compound  symmetry  case  theory  remark  formation energy with the Fermi level at midgap [eV]
SrLaMgTaO6  Pc  La vacancy, in the growth that favours it most  r²SCAN with HSE06 band edges  -  0.18
chalcopyrite cadmium tin phosphide  -  P self-interstitial, growth conditions giving the lowest defect formation energy  r²SCAN+rVV10 with HSE06 band edges  -  2.34
anti-bixbyite magnesium phosphide  -  Mg vacancy, growth conditions giving the lowest defect formation energy  r²SCAN with HSE06 band edges  further charges may be stable  2.46
Li4SrP2  R-3m  P vacancy, in the growth that favours it most  r²SCAN with HSE06 band edges  further charges may be stable  0.13